Computed values

LDA predicts that NiCo3Pt [R3m] (+1.5% strain applied along the [010] axis) has a density of states within about 0.2 eV of the Fermi energy of 1.207 states/eV per atom, a spin polarization ratio near the Fermi energy of -70.02 % and a largest atomic spin magnetic moment of 1.697 μB. r2SCAN+rVV10 gives C12H15ClN2O2S [P-1] an incompressibility of 14 GPa. r²SCAN gives Cu2LaSi2 [I4/mmm] a Δa/a_0 in percent at a ΔV/V_0 of 1% of 0.33 and a Δc/c (%) per 1% ΔV/V of 0.33. rVV10 predicts that a sheet of WTe2 [P-6m2] (3 layers) (remark: doubtful) has a hole effective mass (harmonic mean over directions) of 0.428 m_e. r2SCAN+U gives Mn2Ba3Ge4O14 [C2] an electron band mass of 3.00 m_e. r²SCAN gives Ga4Ti2Sc(101) surface [I4/mmm] (slab thickness = 16.6 Å) a workfunction of 4.5 eV. HSE06 gives MgZn2Sb2 [P-3m1] a calculated band gap with SOC of 0.00 eV. r2SCAN with HSE06 band edges gives the interface between PdIn and Si(110) (remark: this method failed its lab check) a φ_Bn of 0.60 eV and a φ_Bp of 0.51 eV. r²SCAN predicts that glassy Sn–Mg–W–O (24.2 at.% Sn, 5 at.% Mg, 4.4 at.% W and 66.4 at.% O) (remark: a learned potential made the glass) has a static dielectric constant of 15.044. r2SCAN+rVV10 predicts that AgBSe2 [Cm] has a V_zz at the Ag nucleus of 15.1 ×10²¹ V/m², a η_Q(Ag) of 0.19, a V_zz at the B nucleus of 2.16 ×10²¹ V/m², a η_Q(B) of 0.11, a B quadrupolar coupling constant C_Q (absolute value) of 2.12 MHz and a highest ν_NQR(B) of 1.06 MHz. HSE06 predicts that Ag2RaSiS4 [I222] has a calculated electronic band gap of 2.0 eV. SCAN+rVV10 gives AuAg2 [P-3m1] (remark: doubtful: it includes the strain energy of another functional's geometry) a formation enthalpy of 0.0 eV atom⁻¹. r²SCAN predicts that Pr2O2Se [P-3m1] has a mean Bader charge on praseodymium atoms of 2.09 e, a mean Bader charge on oxygen atoms of -1.42 e and a mean Bader charge on selenium atoms of -1.36 e. SevenNet-l3i5 (machine-learned potential) gives SnMgTe2 [P3m1] a formation enthalpy of -0.5 eV atom⁻¹. HSE06 predicts that a substitutional Al impurity at the Si site (Al_Si) in hydrogenated amorphous silicon, with 10% H (averaged over sites) (remark: this method missed its lab check in oxides; a learned potential made the glass; only 1 of 6 sites gave a value) has a vertical trap level above the valence band edge for q = -1 → 0 of 0.46 eV and a vertical CTL (-1 → 0) depth from the CBM of 1.09 eV. r2SCAN+U+rVV10 predicts that Mn3HgCl8 [R-3m] has an energy above the ground-state hull of 15 meV per atom, a density of 3.81 g cm⁻³ and a DFT+SOC formation energy of -1.401 eV atom⁻¹.